Calculated properties

1. Ba3CrO12RbRu2Ti [Cmme]: DFT (r2SCAN) bulk modulus B_0 172 GPa